Simulation summary

Ta₂Be (No. 140) by r2SCAN meta-GGA (remark: metallic, and in good metals electrons carry most of the heat) -> Pugh's ratio B/G 1.53, speed of sound (longitudinal) 5.15 km s⁻¹, transverse wave speed cT 3.04 km s⁻¹, mean sound speed 3.37 km s⁻¹, Debye characteristic temperature 409 K, minimal lattice thermal conductivity (k_min) 1.0 W/m-K
Ca₃MgAg (No. 11) by r2SCAN meta-GGA (remark: metallic, and in good metals electrons carry most of the heat) -> Pugh's ratio B/G 2.77, speed of sound (longitudinal) 3.82 km s⁻¹, transverse wave speed cT 1.89 km s⁻¹, mean sound speed 2.12 km s⁻¹, Debye characteristic temperature 197 K, minimal lattice thermal conductivity (k_min) 0.41 W/m-K
InGeWO₆ (No. 102) by r2SCAN+U -> Pugh's ratio B/G 2.11, speed of sound (longitudinal) 7.03 km s⁻¹, transverse wave speed cT 3.78 km s⁻¹, mean sound speed 4.23 km s⁻¹, Debye characteristic temperature 565 K, minimal lattice thermal conductivity (k_min) 1.6 W/m-K
Y₃RhPt₂In₃ (No. 189) by r2SCAN meta-GGA (remark: metallic, and in good metals electrons carry most of the heat) -> Pugh's ratio B/G 3.37, speed of sound (longitudinal) 3.99 km s⁻¹, transverse wave speed cT 1.84 km s⁻¹, mean sound speed 2.07 km s⁻¹, Debye characteristic temperature 222 K, minimal lattice thermal conductivity (k_min) 0.55 W/m-K
Ti₃Ru₄Ga (No. 47) by r2SCAN meta-GGA (remark: metallic, and in good metals electrons carry most of the heat) -> Pugh's ratio B/G 2.12, speed of sound (longitudinal) 6.44 km s⁻¹, transverse wave speed cT 3.47 km s⁻¹, mean sound speed 3.87 km s⁻¹, Debye characteristic temperature 476 K, minimal lattice thermal conductivity (k_min) 1.3 W/m-K
Zr3Nb2Ir3 (P63/mcm) by r2SCAN meta-GGA (remark: metallic, and in good metals electrons carry most of the heat) -> Pugh's ratio B/G 2.68, speed of sound (longitudinal) 4.99 km s⁻¹, transverse wave speed cT 2.49 km s⁻¹, mean sound speed 2.79 km s⁻¹, Debye characteristic temperature 315 K, minimal lattice thermal conductivity (k_min) 0.80 W/m-K
Sr₄Mg₆F₁₉ (No. 197) by r2SCAN meta-GGA (remark: metallic, and in good metals electrons carry most of the heat) -> Pugh's ratio B/G 1.68, speed of sound (longitudinal) 5.01 km s⁻¹, transverse wave speed cT 2.89 km s⁻¹, mean sound speed 3.20 km s⁻¹, Debye characteristic temperature 404 K, minimal lattice thermal conductivity (k_min) 1.1 W/m-K
Sc₆Co₅Pt (No. 65) by r2SCAN meta-GGA (remark: metallic, and in good metals electrons carry most of the heat) -> Pugh's ratio B/G 1.64, speed of sound (longitudinal) 5.46 km s⁻¹, transverse wave speed cT 3.16 km s⁻¹, mean sound speed 3.51 km s⁻¹, Debye characteristic temperature 415 K, minimal lattice thermal conductivity (k_min) 1.0 W/m-K
SrLa₂Si₂ (No. 127) by r2SCAN meta-GGA (remark: metallic, and in good metals electrons carry most of the heat) -> Pugh's ratio B/G 1.54, speed of sound (longitudinal) 4.55 km s⁻¹, transverse wave speed cT 2.69 km s⁻¹, mean sound speed 2.98 km s⁻¹, Debye characteristic temperature 288 K, minimal lattice thermal conductivity (k_min) 0.58 W/m-K
Sr₆RhPd (No. 12) by r2SCAN+rVV10 (remark: metallic, and in good metals electrons carry most of the heat) -> Pugh's ratio B/G 1.62, speed of sound (longitudinal) 2.99 km s⁻¹, transverse wave speed cT 1.74 km s⁻¹, mean sound speed 1.93 km s⁻¹, Debye characteristic temperature 166 K, minimal lattice thermal conductivity (k_min) 0.30 W/m-K
ScInF4 (C2/c) by r2SCAN meta-GGA -> Pugh's ratio B/G 1.23, speed of sound (longitudinal) 3.67 km s⁻¹, transverse wave speed cT 2.29 km s⁻¹, mean sound speed 2.52 km s⁻¹, Debye characteristic temperature 297 K, minimal lattice thermal conductivity (k_min) 0.72 W/m-K
Pb₂Cu₃O₂(NO₃)₂(SeO₃)₂ (No. 36) by r2SCAN+rVV10 -> Pugh's ratio B/G 2.79, speed of sound (longitudinal) 3.73 km s⁻¹, transverse wave speed cT 1.83 km s⁻¹, mean sound speed 2.06 km s⁻¹, Debye characteristic temperature 251 K, minimal lattice thermal conductivity (k_min) 0.69 W/m-K
Au₂TiTe₃ (No. 12) by r2SCAN+rVV10 -> Pugh's ratio B/G 2.47, speed of sound (longitudinal) 2.97 km s⁻¹, transverse wave speed cT 1.52 km s⁻¹, mean sound speed 1.70 km s⁻¹, Debye characteristic temperature 172 K, minimal lattice thermal conductivity (k_min) 0.39 W/m-K
Y₃Mg₃Ir₂Zn (No. 189) by r2SCAN meta-GGA (remark: metallic, and in good metals electrons carry most of the heat) -> Pugh's ratio B/G 2.47, speed of sound (longitudinal) 4.31 km s⁻¹, transverse wave speed cT 2.21 km s⁻¹, mean sound speed 2.48 km s⁻¹, Debye characteristic temperature 267 K, minimal lattice thermal conductivity (k_min) 0.64 W/m-K
BaRh₂In₂ (No. 129) by r2SCAN meta-GGA (remark: metallic, and in good metals electrons carry most of the heat) -> Pugh's ratio B/G 3.92, speed of sound (longitudinal) 3.66 km s⁻¹, transverse wave speed cT 1.60 km s⁻¹, mean sound speed 1.80 km s⁻¹, Debye characteristic temperature 187 K, minimal lattice thermal conductivity (k_min) 0.46 W/m-K
Au₅In (No. 12) by r2SCAN meta-GGA (remark: metallic, and in good metals electrons carry most of the heat) -> Pugh's ratio B/G 8.62, speed of sound (longitudinal) 3.06 km s⁻¹, transverse wave speed cT 0.97 km s⁻¹, mean sound speed 1.10 km s⁻¹, Debye characteristic temperature 125 K, minimal lattice thermal conductivity (k_min) 0.40 W/m-K
C₂₀H₆F₈N₆O₆ (No. 2) by r2SCAN+rVV10 -> Pugh's ratio B/G 2.18, speed of sound (longitudinal) 3.33 km s⁻¹, transverse wave speed cT 1.78 km s⁻¹, mean sound speed 1.99 km s⁻¹, Debye characteristic temperature 269 K, minimal lattice thermal conductivity (k_min) 0.80 W/m-K
ScCoAl₂ (No. 63) by r2SCAN meta-GGA (remark: metallic, and in good metals electrons carry most of the heat) -> Pugh's ratio B/G 1.92, speed of sound (longitudinal) 6.80 km s⁻¹, transverse wave speed cT 3.77 km s⁻¹, mean sound speed 4.20 km s⁻¹, Debye characteristic temperature 499 K, minimal lattice thermal conductivity (k_min) 1.3 W/m-K
YSc₂ZrN₄ (No. 160) by r2SCAN meta-GGA (remark: metallic, and in good metals electrons carry most of the heat) -> Pugh's ratio B/G 1.34, speed of sound (longitudinal) 8.76 km s⁻¹, transverse wave speed cT 5.36 km s⁻¹, mean sound speed 5.92 km s⁻¹, Debye characteristic temperature 764 K, minimal lattice thermal conductivity (k_min) 2.0 W/m-K
Zr₂NbTe₆ (No. 12) by r2SCAN+rVV10 (remark: metallic, and in good metals electrons carry most of the heat) -> Pugh's ratio B/G 1.84, speed of sound (longitudinal) 2.75 km s⁻¹, transverse wave speed cT 1.54 km s⁻¹, mean sound speed 1.72 km s⁻¹, Debye characteristic temperature 164 K, minimal lattice thermal conductivity (k_min) 0.33 W/m-K
Mg₇In₃ (No. 12) by r2SCAN meta-GGA (remark: metallic, and in good metals electrons carry most of the heat) -> Pugh's ratio B/G 2.05, speed of sound (longitudinal) 4.41 km s⁻¹, transverse wave speed cT 2.40 km s⁻¹, mean sound speed 2.67 km s⁻¹, Debye characteristic temperature 283 K, minimal lattice thermal conductivity (k_min) 0.65 W/m-K
RhIr₂InB (No. 123) by r2SCAN meta-GGA (remark: metallic, and in good metals electrons carry most of the heat) -> Pugh's ratio B/G 2.32, speed of sound (longitudinal) 5.13 km s⁻¹, transverse wave speed cT 2.69 km s⁻¹, mean sound speed 3.00 km s⁻¹, Debye characteristic temperature 370 K, minimal lattice thermal conductivity (k_min) 1.0 W/m-K
TiFeRhAl (No. 216) by r2SCAN meta-GGA -> Pugh's ratio B/G 1.58, speed of sound (longitudinal) 7.25 km s⁻¹, transverse wave speed cT 4.25 km s⁻¹, mean sound speed 4.71 km s⁻¹, Debye characteristic temperature 597 K, minimal lattice thermal conductivity (k_min) 1.6 W/m-K
Ti₃VZn₂ (No. 123) by r2SCAN meta-GGA (remark: metallic, and in good metals electrons carry most of the heat) -> Pugh's ratio B/G 2.33, speed of sound (longitudinal) 5.70 km s⁻¹, transverse wave speed cT 2.98 km s⁻¹, mean sound speed 3.33 km s⁻¹, Debye characteristic temperature 397 K, minimal lattice thermal conductivity (k_min) 1.0 W/m-K
LaCu3Se3 (R-3) by r2SCAN meta-GGA -> Pugh's ratio B/G 3.51, speed of sound (longitudinal) 3.74 km s⁻¹, transverse wave speed cT 1.70 km s⁻¹, mean sound speed 1.91 km s⁻¹, Debye characteristic temperature 206 K, minimal lattice thermal conductivity (k_min) 0.52 W/m-K
AlHf₄S₈ (No. 216) by r2SCAN meta-GGA (remark: metallic, and in good metals electrons carry most of the heat) -> Pugh's ratio B/G 2.15, speed of sound (longitudinal) 4.42 km s⁻¹, transverse wave speed cT 2.37 km s⁻¹, mean sound speed 2.65 km s⁻¹, Debye characteristic temperature 286 K, minimal lattice thermal conductivity (k_min) 0.67 W/m-K
Bi₅Se₅S₂ (No. 12) by r2SCAN+rVV10 (remark: metallic, and in good metals electrons carry most of the heat) -> Pugh's ratio B/G 2.71, speed of sound (longitudinal) 2.84 km s⁻¹, transverse wave speed cT 1.41 km s⁻¹, mean sound speed 1.59 km s⁻¹, Debye characteristic temperature 156 K, minimal lattice thermal conductivity (k_min) 0.34 W/m-K
LaPtAu (No. 12) by r2SCAN meta-GGA (remark: metallic, and in good metals electrons carry most of the heat) -> Pugh's ratio B/G 4.82, speed of sound (longitudinal) 3.18 km s⁻¹, transverse wave speed cT 1.28 km s⁻¹, mean sound speed 1.45 km s⁻¹, Debye characteristic temperature 152 K, minimal lattice thermal conductivity (k_min) 0.40 W/m-K
Sr3BiO6 (P21/c) by r2SCAN meta-GGA -> Pugh's ratio B/G 2.69, speed of sound (longitudinal) 4.88 km s⁻¹, transverse wave speed cT 2.43 km s⁻¹, mean sound speed 2.73 km s⁻¹, Debye characteristic temperature 322 K, minimal lattice thermal conductivity (k_min) 0.85 W/m-K
LaMnFeC₂ (No. 119) by r2SCAN meta-GGA (remark: metallic, and in good metals electrons carry most of the heat) -> Pugh's ratio B/G 1.92, speed of sound (longitudinal) 6.16 km s⁻¹, transverse wave speed cT 3.41 km s⁻¹, mean sound speed 3.80 km s⁻¹, Debye characteristic temperature 486 K, minimal lattice thermal conductivity (k_min) 1.3 W/m-K
Ca₄Ni₂Zn₃ (No. 12) by r2SCAN meta-GGA (remark: metallic, and in good metals electrons carry most of the heat) -> Pugh's ratio B/G 1.90, speed of sound (longitudinal) 4.22 km s⁻¹, transverse wave speed cT 2.35 km s⁻¹, mean sound speed 2.61 km s⁻¹, Debye characteristic temperature 276 K, minimal lattice thermal conductivity (k_min) 0.62 W/m-K
Sr3TiVO7 (I4mm) by r2SCAN+U -> Pugh's ratio B/G 1.75, speed of sound (longitudinal) 7.16 km s⁻¹, transverse wave speed cT 4.08 km s⁻¹, mean sound speed 4.54 km s⁻¹, Debye characteristic temperature 578 K, minimal lattice thermal conductivity (k_min) 1.6 W/m-K